Simulation summary

Y<sub>3</sub>Co<sub>2</sub>Si<sub>4</sub> in C2/m
functional: DFT-r2SCAN
enthalpy of formation: -0.75 eV/atom

W<sub>3</sub>Re<sub>2</sub>B<sub>4</sub>C<sub>3</sub> in R3m
functional: DFT-r2SCAN
enthalpy of formation: -0.24 eV/atom

Ti<sub>2</sub>InO in P-3m1
functional: DFT-r2SCAN
enthalpy of formation: -1.37 eV/atom

Rh<sub>4</sub>SnAs<sub>3</sub> in Pm
functional: DFT-r2SCAN
enthalpy of formation: -0.53 eV/atom

TlCr3O8 in C2/m
functional: r2SCAN+U
enthalpy of formation: -1.77 eV/atom

ordered Mg<sub>0.5</sub>Hg<sub>0.5</sub>Se in Cm
functional: SevenNet-0 (machine-learned potential)
enthalpy of formation: -0.70 eV/atom

Li<sub>4</sub>CoCrO<sub>6</sub> in C2
functional: r2SCAN+U
enthalpy of formation: -1.96 eV/atom

MgZn<sub>2</sub>Al<sub>6</sub> in C2/m
functional: DFT-r2SCAN
enthalpy of formation: 0.03 eV/atom